Calculated properties

r2SCAN+D3(BJ)-ATM run on Mg2ScWS5O (space group P1) finished: unit cell volume = 182.3 Å³, number of formula units Z = 1, volume per atom = 18.23 Å³